DFT results

HSE06 gives a Cu monovacancy (VCu) in wurtz-stannite Cu₂MgSiSe₄ an E(0/−1) - E_VBM of 0.11 eV and an E_CBM - E(0/−1) of 2.07 eV.
r2SCAN with HSE06 band edges gives a Pt monovacancy (VPt) in double perovskite La₂ZnPtO₆ (remark: further charges may be stable) an E(+2/0) - E_VBM of 0.31 eV, an E_CBM - E(+2/0) of 3.04 eV, an E(0/−3) - E_VBM of 0.80 eV, an E_CBM - E(0/−3) of 2.55 eV, an E(−3/−4) - E_VBM of 0.88 eV and an E_CBM - E(−3/−4) of 2.46 eV.
HSE06 predicts that a Ba-on-Zr substitution (BaZr) in monoclinic zirconium dioxide (remark: the host may rearrange around Ba_Zr(+2); the host may rearrange around Ba_Zr(+1); a lower state of Ba_Zr(+1) may be missing; a lower state of Ba_Zr(+2) may be missing) has an E(+2/+1) - E_VBM of 0.34 eV and an E_CBM - E(+2/+1) of 4.87 eV.
r2SCAN+rVV10 with HSE06 band edges predicts that a P-on-S substitution (PS) in BaS₂ (barium disulfide) (C2/c) has an E(+1/0) - E_VBM of 0.46 eV, an E_CBM - E(+1/0) of 2.25 eV, an E(0/−1) - E_VBM of 1.54 eV and an E_CBM - E(0/−1) of 1.17 eV.
DD-RSH-CAM predicts that a N-on-O substitution (NO) in Sr₃InRhO₆ (R3̄c) has an E(+1/0) - E_VBM of 0.65 eV, an E_CBM - E(+1/0) of 3.95 eV, an E(0/−1) - E_VBM of 2.64 eV and an E_CBM - E(0/−1) of 1.96 eV.
HSE06 predicts that a Zn monovacancy (VZn) in zinc-blende ZnSe (F4̄3m) (remark: further charges may be stable) has an E(+2/0) - E_VBM of 0.39 eV, an E_CBM - E(+2/0) of 2.03 eV, an E(0/−1) - E_VBM of 0.64 eV, an E_CBM - E(0/−1) of 1.78 eV, an E(−1/−2) - E_VBM of 0.72 eV and an E_CBM - E(−1/−2) of 1.69 eV.
r2SCAN with HSE06 band edges gives a W-on-vanadium substitution (W_V) in BaV₈O₂₁ (P1̄) (site 2i at 0.46 0.18 0.08) (remark: further charges may be stable) an E(+1/0) - E_VBM of 2.26 eV.
r2SCAN+rVV10 with HSE06 band edges gives O on P's site in BaCaMgSbP (Cmc21) an E(+1/0) - E_VBM of 0.91 eV and an E_CBM - E(+1/0) of 0.39 eV.
HSE06 gives C on O's site in amorphous TeO2 (mean over sites) (remark: this method failed its lab check; a learned potential made the glass; the carrier often lies away from the defect) an E(−1/−2) - E_VBM of 2.03 eV and an E_CBM - E(−1/−2) of 1.90 eV.
DD-RSH-CAM gives a N-on-Se substitution (NSe) in MgHgZn₂Se₄ (I4̄2m) (remark: further charges may be stable) an E(+1/−1) - E_VBM of 0.39 eV and an E_CBM - E(+1/−1) of 2.13 eV.
r2SCAN with HSE06 band edges gives a S monovacancy (VS) in CuMg₂GaS₄ (I4̄2m) an E(+2/0) - E_VBM of 0.86 eV, an E_CBM - E(+2/0) of 2.10 eV, an E(0/−1) - E_VBM of 2.92 eV and an E_CBM - E(0/−1) of 0.04 eV.
r2SCAN with HSE06 band edges gives a Pb-on-Bi substitution (PbBi) in Bi₂WO₆ (bismuth tungstate) (Pca2₁) (site 4a at 0.02 0.08 0) an E(+1/−1) - E_VBM of 1.15 eV and an E_CBM - E(+1/−1) of 2.21 eV.
r2SCAN with HSE06 band edges predicts that the O self-interstitial (Oᵢ) in Ca₅ZnO₆ (C2/m) has an E(+1/0) - E_VBM of 1.02 eV, an E_CBM - E(+1/0) of 4.12 eV, an E(0/−1) - E_VBM of 3.05 eV, an E_CBM - E(0/−1) of 2.10 eV, an E(−1/−2) - E_VBM of 3.21 eV and an E_CBM - E(−1/−2) of 1.94 eV.
r2SCAN+rVV10 with HSE06 band edges predicts that interstitial Zn in MgZn2Te3 (Cc) (remark: further charges may be stable) has an E(+2/0) - E_VBM of 1.22 eV and an E_CBM - E(+2/0) of 1.37 eV.
DD-RSH-CAM predicts that Mg on Lu's site in LuNbO4 (P2/c) (remark: further charges may be stable) has an E(+3/−1) - E_VBM of 1.47 eV and an E_CBM - E(+3/−1) of 4.55 eV.
HSE06 predicts that Ti on Ta's site in Ba3MgTa2O9 (P-3m1) has an E(+1/−1) - E_VBM of 0.92 eV and an E_CBM - E(+1/−1) of 3.94 eV.